Simulation summary

According to r2SCAN shifted to the HSE06 gap, Ba2Cu3F10 (C2/m, monoclinic) has a RI at 589 nm (vibration direction 43° from a) of 1.61, a n(589 nm) at 22° from c of 1.62 and a refractive index at 589 nm for light polarized along b of 1.62.
At the r2SCAN+rVV10 shifted to the HSE06 gap level, C6H3B3F9K3 (P-1, triclinic) shows a n(589 nm) at 43° from c of 1.44, a n(589 nm) at 40° from the b axis of 1.62 and a RI at 589 nm (vibration direction 42° from a) of 1.62.
According to r2SCAN+U shifted to the HSE06 gap, RbMnMo2O8 (C2/m, monoclinic) has a RI at 589 nm (vibration direction 37° from a) of 1.89, a n(589 nm) at 41° from c of 1.93 and a n(589 nm) at 9° from the b axis of 1.93.
According to r2SCAN+rVV10 shifted to the HSE06 gap, KLaCdCl6 (P-31c, trigonal) has an index of refraction at 589 nm for light polarized perpendicular to the c-axis of 1.73 and a c-axis refractive index at 589 nm of 1.70.
At the r2SCAN+rVV10 shifted to the HSE06 gap level, CsHgAl2I8 (P-3, trigonal) shows an index of refraction at 589 nm for light polarized perpendicular to the c-axis of 2.45 and a c-axis refractive index at 589 nm of 2.30.
At the r2SCAN+rVV10 shifted to the HSE06 gap level, CaMgBr4 (P2/m, monoclinic) shows a refractive index at 589 nm approximately along c* of 1.82, a refractive index at 589 nm for light polarized along b of 1.85 and a RI at 589 nm (vibration direction 6° from a) of 1.85.
According to r2SCAN shifted to the HSE06 gap with spin–orbit coupling, Rb3Na2TlBi2 (P3m1, trigonal) has an index of refraction at 589 nm for light polarized perpendicular to the c-axis of 2.55 and a c-axis refractive index at 589 nm of 2.63.
According to r2SCAN+rVV10 shifted to the HSE06 gap, Pb2IBrF2 (P4mm, tetragonal) has an index of refraction at 589 nm for light polarized perpendicular to the c-axis of 2.47 and a c-axis refractive index at 589 nm of 2.24.
According to r2SCAN shifted to the HSE06 gap, K2TmYO4 (P2/m, monoclinic) has a refractive index at 589 nm normal to the ab plane of 1.77, a refractive index at 589 nm for light polarized along b of 1.84 and a n (E ∥ a, λ = 589 nm) of 1.84.
At the r2SCAN+rVV10 shifted to the HSE06 gap level, Cs2RbAs (P63/mmc, hexagonal) shows an index of refraction at 589 nm for light polarized perpendicular to the c-axis of 2.17 and a c-axis refractive index at 589 nm of 2.70.
At the r2SCAN+rVV10 shifted to the HSE06 gap level, LiTl2SrBr5 (Cmc21, orthorhombic) shows a n (E ∥ a, λ = 589 nm) of 2.10, a refractive index at 589 nm for light polarized along b of 2.05 and a c-axis refractive index at 589 nm of 2.03.
According to r2SCAN shifted to the HSE06 gap, Cu2CdSiTe2S2 (Fmm2, orthorhombic) has a n (E ∥ a, λ = 589 nm) of 2.99, a refractive index at 589 nm for light polarized along b of 3.13 and a c-axis refractive index at 589 nm of 3.21.
At the r2SCAN shifted to the HSE06 gap with spin–orbit coupling level, Ba2BiInTe5 (Cmc21, orthorhombic) shows a n (E ∥ a, λ = 589 nm) of 3.60, a refractive index at 589 nm for light polarized along b of 3.63 and a c-axis refractive index at 589 nm of 3.84.
At the rev-vdW-DF2 level, Hf2PtS6 (R-3, rhombohedral) (at p = 2 GPa) (remark: doubtful) shows an index of refraction n for 589 nm light of 3.855 and an Im(ñ) at 589 nm of 1.157.
According to r2SCAN+rVV10 shifted to the HSE06 gap, Cd5O4(OH)2 (P-3m1) has an index of refraction at 589 nm for light polarized perpendicular to the c-axis of 2.27 and a c-axis refractive index at 589 nm of 2.16.
At the r2SCAN+rVV10 shifted to the HSE06 gap level, Cs2TlScBr6 (R-3, rhombohedral) shows an index of refraction at 589 nm for light polarized perpendicular to the c-axis of 1.94 and a c-axis refractive index at 589 nm of 1.91.
At the r2SCAN shifted to the HSE06 gap level, CsHgBeF6 (C2, monoclinic) shows a refractive index at 589 nm for light polarized along b of 1.24, a n (E ∥ a, λ = 589 nm) of 1.41 and a c-axis refractive index at 589 nm of 1.78.
At the r2SCAN+U shifted to the HSE06 gap level, K3Ni(CO3)(PO4) (Pmmn) shows a n (E ∥ a, λ = 589 nm) of 1.62, a refractive index at 589 nm for light polarized along b of 1.58 and a c-axis refractive index at 589 nm of 1.65.
At the r2SCAN shifted to the HSE06 gap level, BaHgPdF6 (C2, monoclinic) shows a n (E ∥ a, λ = 589 nm) of 1.70, a refractive index at 589 nm normal to the ab plane of 1.78 and a refractive index at 589 nm for light polarized along b of 1.83.
At the r2SCAN+rVV10 shifted to the HSE06 gap level, AgPaCl6 (C2/m) shows a refractive index at 589 nm for light polarized along b of 1.93, a n(589 nm) at 30° from c of 2.02 and a RI at 589 nm (vibration direction 50° from a) of 2.06.
According to r2SCAN+rVV10 shifted to the HSE06 gap, PtGe2Te2S2 (C2/m, monoclinic) has a n(589 nm) at 40° from c of 4.11, a refractive index at 589 nm for light polarized along b of 4.73 and a RI at 589 nm (vibration direction 12° from a) of 6.05.
According to r2SCAN+rVV10 shifted to the HSE06 gap, C12H8B2Br2O2 (P21/c, monoclinic) has a refractive index at 589 nm for light polarized along b of 1.73, a RI at 589 nm (vibration direction 53° from a) of 2.07 and a n(589 nm) at 30° from c of 2.13.
At the r2SCAN+U shifted to the HSE06 gap level, CaFeP2O7 (P21/c) shows a refractive index at 589 nm approximately along c* of 1.68, a RI at 589 nm (vibration direction 3° from a) of 1.70 and a refractive index at 589 nm for light polarized along b of 1.71.
At the r2SCAN+rVV10 shifted to the HSE06 gap level, Rb2Cu2ZrTe4 (C222, orthorhombic) shows a n (E ∥ a, λ = 589 nm) of 3.13, a refractive index at 589 nm for light polarized along b of 2.89 and a c-axis refractive index at 589 nm of 3.05.